GGA-PBE predicts that FePtPd6 [P4/mmm] has a magnetic moment per formula unit of 4.88 μB.
r²SCAN+rVV10 gives Dy2MgO2Cl4 [P-4m2] (remark: 4f moments left out) a total moment μ_tot of 0.00 μB per formula unit.